Computed values

r²SCAN run on olivine-type EuNaGeO₄ finished: rigidity modulus = 40.7 GPa, Young's modulus = 106 GPa, transverse contraction ratio = 0.30, volumetric mass density = 5.16 g cm⁻³, K = 88.5 GPa, elastic anisotropy (universal index) = 0.03
r²SCAN run on Co₂FeB (No. 62) finished: formation energy = -0.18 eV/atom
r²SCAN run on MnHf₂ (No. 63) finished: density of states at the Fermi level = 0.61 per eV per atom
r²SCAN run on Ta₂Bi₄O₁₁ (No. 2) finished: B/G = 1.81, longitudinal wave speed cL = 4.06 km s⁻¹, shear sound velocity = 2.29 km s⁻¹, average sound velocity = 2.55 km s⁻¹, θ_Debye = 311 K, lower limit of lattice thermal conductivity = 0.81 W/(m·K)
GGA-PBEsol run on MgSnO2 (Ama2), (010) surface, 9.3 Å film finished: surface ionization potential = 4.42 eV
r²SCAN run on GaRu₄Mn₃ (No. 47) finished: wavelength of the dip in R(λ) = 570 nm, minimum reflectance of the dip = 55 %
r²SCAN run on HfS₃ (No. 63) finished: electron effective mass m* = 0.63 m_e
r2SCAN+SOC run on Mn₄Ti₃Hf (No. 123) finished: magnetocrystalline anisotropy coefficient = 4.34 MJ/m³, MCA energy = 0.84 meV per magnetic atom, μ₀H_a = 18 T, dimensionless magnetic hardness (κ) = 3.89, theoretical maximum energy product = 72 kJ/m³, spin part of the magnetisation = 0.60 T
r²SCAN run on SnAu₆Mn (No. 12) finished: V/N = 18.0 Å^3/atom
r²SCAN run on CoTa₃N (No. 2) finished: calculated electronic band gap Eg with SOC included = 0.00 eV
r²SCAN run on GaPdAu₂ (No. 123) finished: Au 5d projected DOS at the Fermi level (states/eV per Au atom) = 0.17, Pd 4d projected DOS at the Fermi level (states/eV per Pd atom) = 0.53, Ga 4s projected DOS at the Fermi level (states/eV per Ga atom) = 0.092, Ga 4p projected DOS at the Fermi level (states/eV per Ga atom) = 0.72
r²SCAN run on InPt₉La₂ (No. 65) finished: interband ε2 at 3 eV = 13, interband ε2 at 5 eV = 6.8
r²SCAN run on Al₄ZnAg₃ (No. 71) finished: ρλ along the worst axis = 15.0 ×10⁻¹⁶ Ω m²
WC run on L12 Rh₃Ti finished: DOS within ~0.2 eV of EF = 0.927 states/eV per atom, average Fermi velocity = 4.039 10⁵ m/s
GAM run on SrNi3B (Imma) finished: V/N = 15.3 Å^3/atom
r2SCAN+rVV10 run on C7H8N2OS (P21/c) finished: 2p-projected electron count per C site in the occupied bands = 2.7, barycentre of the filled part of the C 2p band referenced to the valence band edge Ev = -4.90 eV, 1s-projected electron count per H site in the occupied bands = 0.7, barycentre of the filled part of the H 1s band referenced to the valence band edge Ev = -6.41 eV, 2p-projected electron count per O site in the occupied bands = 4.6, barycentre of the filled part of the O 2p band referenced to the valence band edge Ev = -3.34 eV
r²SCAN run on Ba₃In₂P₄O₁₆ (No. 14) finished: C44 = 28.5 GPa, C55 = 45.0 GPa, C66 = 57.0 GPa, C15 = 3.5 GPa, C25 = 8.0 GPa, C35 = 0.8 GPa
DD-RSH-CAM with spin-orbit coupling run on SnW2O8 (P2/c) finished: calculated bandgap energy = 5.46 eV
LDA run on lonsdaleite Si, -0.5% uniaxial strain along [0001] finished: strain energy Es = 0.316 meV/atom, axial stress under uniaxial loading (tensile positive) = -1.038 GPa
r²SCAN run on Co2RhIr (I-4m2) finished: magnetic moment = 1.06 μB/atom
PET-OMAD-S (machine-learned potential) run on Cd6STe5 (C222) finished: bulk elastic modulus = 42 GPa
r²SCAN run on NbIrNi4 (F-43m) finished: DOS within ~0.4 eV of EF = 1.052 states/eV per atom
r2SCAN+rVV10 run on ternary skutterudite Rh2Ge3Se3 (R-3), (10-11) surface (remark: may be polar) finished: E_surf = 1.07 J m-2
r2SCAN with HSE06 band edges run on GaInN₂ (No. 26), Gaᵢ center, in equilibrium with the phases into which the crystal would decompose (remark: further charges may be stable) finished: defect formation energy of the +3 charge state for EF at the valence band edge = 1.19 eV, defect formation energy of the +2 charge state for EF at the valence band edge = 2.67 eV, defect formation energy of the +1 charge state for EF at the valence band edge = 4.21 eV, defect formation energy of the 0 charge state for EF at the valence band edge = 5.79 eV